Computed values

According to r2SCAN, against HSE06's band edges, substitutional antimony on the sulfur site (Sb_S) in MgZnSeS in P3m1, No. 156 has a depth of the donor charge transition level from the CBM of 2.38 eV, a defect acceptor level above the valence band edge of 1.50 eV and a depth of the defect's deepest level from the nearer band edge of 1.50 eV.